We ran r2SCAN+rVV10 on amorphous (Al$_{0.5}$B$_{0.5}$)$_2$O$_3$ (remark: a learned potential made the glass) and found that its mass density is 2.547 g cm⁻³, its tensile modulus is 86.632 GPa, its mean number of nearest neighbours around a cation is 3.854, its mean nearest-neighbour bond distance is 1.638 Å and its formation energy is -2.855 eV per atom.
When amorphous bismuth silicon oxide (Bi$_{0.5}$Si$_{0.5}$O$_{1.75}$) is calculated with r2SCAN+rVV10 (remark: a learned potential made the glass), the mass density is 5.795 g cm⁻³, the tensile modulus is 55.312 GPa, the mean number of nearest neighbours around a cation is 4.574, the mean nearest-neighbour bond distance is 1.994 Å and the formation energy is -2.234 eV per atom.
We ran r2SCAN on Au$_5$Os [Cmmm, no. 65] and found that its ρ is 19.24 g cm⁻³, its mean nearest-neighbor separation is 2.797 Å, its unit cell dimension a is 4.236 Å, its unit-cell parameter b is 11.99 Å, its c-axis lattice parameter is 3.992 Å and its average distance from the Au site to its 12 nearest neighbors is 2.886 Å.
When Ag2PtF6 [P42/mnm] is calculated with r2SCAN, the ρ is 6.19 g cm⁻³.
When MgS$_2$Zn [P4/mmm, no. 123] is calculated with HSE06, the ρ is 3.767 g cm⁻³, the mean nearest-neighbor separation is 2.568 Å, the unit cell dimension a is 3.632 Å, the c-axis lattice parameter is 5.139 Å and the average distance from the Zn site to its 6 nearest neighbors is 2.569 Å.
We ran r2SCAN on CdPd$_7$ [Fm$\bar{3}$m, no. 225] (+1.2% biaxial strain in the (110) plane) and found that its ρ is 11.45 g cm⁻³, its mean nearest-neighbor separation is 2.758 Å, its shortest Cd–X distance (X in the first shell) is 2.758 Å, its longest Cd bond length in the first coordination shell is 2.823 Å and its strain perpendicular to the (110) plane is -1.156 %.
When amorphous Te-Se-Ga (21 at.% Se and 8 at.% Ga, balance Te) is calculated with r2SCAN+rVV10, the mass density is 5.445 g cm⁻³, the tensile modulus is 19.763 GPa, the mean coordination number (MCN) is 2.400 and the mean nearest-neighbour bond distance is 2.700 Å.
When AlO$_6$Sc$_2$V [R3, no. 146] is calculated with r2SCAN+U, the ρ is 4.24 g cm⁻³.
When amorphous aluminum yttrium hafnium oxide (Al$_{0.43}$Y$_{0.38}$Hf$_{0.19}$O$_{1.595}$) is calculated with r2SCAN+rVV10 (remark: a learned potential made the glass), the mass density is 5.32 g cm⁻³.
We ran r2SCAN on Cl$_2$Cs [C2/m, no. 12] and found that its ρ is 2.859 g cm⁻³, its mean nearest-neighbor separation is 2.793 Å, its unit cell dimension a is 6.754 Å, its unit-cell parameter b is 6.754 Å, its c-axis lattice parameter is 10.90 Å and its lattice angle β of the conventional cell is 107.8 degrees.
We ran r2SCAN+rVV10 on amorphous Si-Al-O (cation ratio Si:Al = 87:13) (remark: a learned potential made the glass; the cells have voids) and found that its mass density is 2.29 g cm⁻³.
We ran r2SCAN on GeRh$_8$Si$_2$Zn [Pm, no. 6] and found that its ρ is 10.51 g cm⁻³, its E$_{hull}$ (compound itself excluded from the hull) is 35 meV/atom, its atomisation energy per atom is 5.39 eV per atom and its N(E$_F$) is 0.64 per eV per atom.
When Cu$_4$MnPt$_3$ [Immm, no. 71] is calculated with r2SCAN, the ρ is 13.92 g cm⁻³, the E$_{hull}$ (compound itself excluded from the hull) is 25 meV/atom, the atomisation energy per atom is 4.78 eV per atom and the N(E$_F$) is 0.29 per eV per atom.
When Ca$_2$LaO$_6$Pt [P2$_1$/c, no. 14] is calculated with r2SCAN, the ρ is 6.17 g cm⁻³.
When W2NbRu2Cu [P4mm] is calculated with PBEsol, the ρ is 13.81 g cm⁻³, the mean nearest-neighbor separation is 2.703 Å, the unit cell dimension a is 2.764 Å, the c-axis lattice parameter is 11.43 Å and the average W-site bond length (first coordination sphere) is 2.815 Å.
When Cu$_8$GeS$_{12}$Zn$_3$ [Cm, no. 8] is calculated with r2SCAN, the ρ is 4.44 g cm⁻³, the atomisation energy per atom is 3.61 eV per atom and the N(E$_F$) is 0.494 per eV per atom.
As measured, Ni2Si (orthorhombic, Pnma) has a density of 7.4 g/cm³ (298 K). We ran r2SCAN on Ni2Si [Pmmn] and found that its ρ is 7.478 g cm⁻³, its mean nearest-neighbor separation is 2.267 Å, its unit cell dimension a is 2.693 Å, its unit-cell parameter b is 3.756 Å, its c-axis lattice parameter is 6.388 Å and its average distance from the Si site to its 11 nearest neighbors is 2.440 Å.
When amorphous Sb-Se-Ge (33 at.% Se and 14 at.% Ge, balance Sb) is calculated with r2SCAN+rVV10 (remark: a learned potential made the glass), the mass density is 5.54 g cm⁻³.
When AsBiSe$_3$ [Pnma, no. 62] is calculated with r2SCAN+rVV10, the ρ is 6.45 g cm⁻³, the E$_{hull}$ (compound itself excluded from the hull) is 41 meV/atom and the atomisation energy per atom is 2.99 eV per atom.
We ran r2SCAN on Li2MnPt9 [P4/mmm] and found that its ρ is 17.40 g cm⁻³, its E$_{hull}$ (compound itself excluded from the hull) is 18 meV/atom, its atomisation energy per atom is 5.26 eV per atom and its N(E$_F$) is 0.65 per eV per atom.
When Ca$_2$MgO$_4$Zn [Pmm2, no. 25] is calculated with r2SCAN+D3(BJ), the ρ is 3.501 g cm⁻³, the mean nearest-neighbor separation is 2.164 Å, the unit cell dimension a is 3.770 Å, the unit-cell parameter b is 4.530 Å, the c-axis lattice parameter is 6.494 Å and the average distance from the Ca site to its 5 nearest neighbors is 2.208 Å.
We ran r2SCAN+rVV10 on GeSbSe$_4$ [Cm, no. 8] and found that its ρ is 4.98 g cm⁻³, its E$_{hull}$ (compound itself excluded from the hull) is 26 meV/atom and its atomisation energy per atom is 3.19 eV per atom.
We ran r2SCAN on CuMgZn$_3$ [P6$_3$/mmc, no. 194] and found that its ρ is 5.57 g cm⁻³, its E$_{hull}$ (compound itself excluded from the hull) is 158 meV/atom, its atomisation energy per atom is 2.00 eV per atom and its N(E$_F$) is 0.29 per eV per atom.
We ran r2SCAN on Pd$_4$V$_5$W$_3$ [I4mm, no. 107] (I4mm order with 67% unlike pairs) and found that its ρ is 11.77 g cm⁻³, its mean nearest-neighbor separation is 2.607 Å, its unit cell dimension a is 4.300 Å and its c-axis lattice parameter is 18.80 Å.
We ran r2SCAN+rVV10 on Al$_{10}$As$_4$S$_9$ [P6$_3$, no. 173] and found that its ρ is 2.76 g cm⁻³, its E$_{hull}$ (compound itself excluded from the hull) is 39 meV/atom and its atomisation energy per atom is 4.36 eV per atom.
We ran r2SCAN on PdSe$_3$Si [C2/m, no. 12] and found that its ρ is 3.94 g cm⁻³, its E$_{hull}$ (compound itself excluded from the hull) is 172 meV/atom and its atomisation energy per atom is 3.57 eV per atom.
We ran r2SCAN+U on MgMnO$_4$Sc [C2/c, no. 15] and found that its ρ is 3.92 g cm⁻³ and its E$_{hull}$ (compound itself excluded from the hull) is 36 meV/atom.
When CuGaGe$_2$Sr [I$\bar{4}$m2, no. 119] is calculated with r2SCAN, the ρ is 6.15 g cm⁻³.
When PdPt$_8$Tc$_2$ [C2/m, no. 12] is calculated with r2SCAN, the ρ is 18.74 g cm⁻³, the E$_{hull}$ (compound itself excluded from the hull) is -1 meV/atom, the atomisation energy per atom is 5.78 eV per atom and the N(E$_F$) is 0.94 per eV per atom.
When CoMn$_2$Po$_3$ [I$\bar{4}$m2, no. 119] is calculated with r2SCAN, the ρ is 6.71 g cm⁻³ and the atomisation energy per atom is 3.03 eV per atom.
Experiment gives AgO (P21/c) a density of 7.5 g/cm³ (298 K). We ran r2SCAN on tetragonal silver(II) oxide and found that its ρ is 7.65 g cm⁻³, its E$_{hull}$ (compound itself excluded from the hull) is -30 meV/atom and its atomisation energy per atom is 3.01 eV per atom.
When In$_3$O$_4$ [R$\bar{3}$m, no. 166] is calculated with r2SCAN+rVV10, the ρ is 6.94 g cm⁻³ and the atomisation energy per atom is 4.46 eV per atom.